DFT results

[r²SCAN] Mg2ZrIr2 (Cmmm): dip position in the reflection spectrum = 430 nm, dip reflectivity R_dip = 44 %